Calculated properties

Q: What does HSE06 with r2SCAN's spin-orbit shift give for the ZrNCl/TiNBr vdW heterojunction?
A: The calculated lower sheet's gap is 1.60 eV and the calculated upper sheet's gap is 2.88 eV.

Q: What does HSE06 with r2SCAN's spin-orbit shift give for the InOBr/Bi2Se3 vdW heterojunction?
A: The calculated lower sheet's gap is 0.915 eV and the calculated upper sheet's gap is 3.65 eV.

Q: What does HSE06 with r2SCAN's spin-orbit shift give for the MoTe2/HfNCl vdW heterojunction?
A: The calculated lower sheet's gap is 3.37 eV and the calculated upper sheet's gap is 1.37 eV.

Q: What does HSE06 with r2SCAN's spin-orbit shift give for the HfSSe/MoxW1−xTe2 (x = 0.5) vdW heterojunction (remark: unreliable, as it has next to no gap)?
A: The calculated lower sheet's gap is 1.29 eV and the calculated upper sheet's gap is 1.41 eV.

Task: estimate the HSE06 with r2SCAN's spin-orbit shift result for the CdI2/PtO2 vdW heterojunction.
Answer: calculated lower sheet's gap 3.43 eV and calculated upper sheet's gap 3.12 eV

Q: What does HSE06 with r2SCAN's spin-orbit shift give for the BiTeBr/SiH vdW heterojunction?
A: The calculated lower sheet's gap is 2.91 eV.

Task: estimate the HSE06 with r2SCAN's spin-orbit shift result for the SnO/PbFI vdW heterojunction.
Answer: calculated lower sheet's gap 2.77 eV and calculated upper sheet's gap 3.96 eV

Q: What does HSE06 with r2SCAN's spin-orbit shift give for ScOBr on PtO2?
A: The calculated lower sheet's gap is 3.43 eV and the calculated upper sheet's gap is 4.83 eV.

Q: What does HSE06 with r2SCAN's spin-orbit shift give for ZrSSe on MoSi2N4?
A: The calculated lower sheet's gap is 2.396 eV and the calculated upper sheet's gap is 1.376 eV.

Task: estimate the HSE06 with r2SCAN's spin-orbit shift result for the LaOCl/MoTe2 vdW heterojunction.
Answer: calculated lower sheet's gap 1.37 eV and calculated upper sheet's gap 5.90 eV

Q: What does HSE06 with r2SCAN's spin-orbit shift give for the PtSeTe/WTeSe vdW heterojunction?
A: The calculated lower sheet's gap is 1.493 eV and the calculated upper sheet's gap is 1.131 eV.

Q: What does HSE06 with r2SCAN's spin-orbit shift give for the ZrS2/HfS2 vdW heterojunction?
A: The calculated lower sheet's gap is 2.01 eV and the calculated upper sheet's gap is 1.98 eV.

Task: estimate the HSE06 with r2SCAN's spin-orbit shift result for the PbO/BiOI vdW heterojunction.
Answer: calculated lower sheet's gap 2.01 eV and calculated upper sheet's gap 3.56 eV

Task: estimate the HSE06 with r2SCAN's spin-orbit shift result for SnSe2 on ZrS2.
Answer: calculated lower sheet's gap 1.98 eV and calculated upper sheet's gap 1.45 eV